{"compound": "C14H18F6N2O2", "space_group": "P-1", "method": "r2SCAN+rVV10 shifted to the HSE06 gap", "static refractive index n(0)": 1.58, "electronic part of the relative permittivity (εel)": 2.51, "n(589 nm)": 1.60, "birefringence Δn at long wavelengths": 0.140, "double refraction for 589 nm light": 0.155, "constringence": 54}